Simulation summary

Crystal; Space group; Method; Bulk resistivity × MFP, basal plane [10⁻¹⁶ Ω m²]; ρ0λ along c [10⁻¹⁶ Ω m²]; Poisson's ratio (Hill); Polycrystalline longitudinal elastic wave velocity vl [km s⁻¹]; Shear sound speed (polycrystalline) [km s⁻¹]; ΘD (elastic) [K]
Ba-Ca-Mg-Au compound BaCaMgAu2; I-4m2, no. 119; DFT (PBEsol); 16.73; 16.69; 0.373; 2.889; 1.298; 145.2